Within PET-OMat-S+D3(BJ) (machine-learned potential), SnBiSe<sub>3</sub> (R-3, No. 148) is found to have a unit cell volume (hexagonal axes) of 856.2 Å³ and a number of atoms in the cell of 30.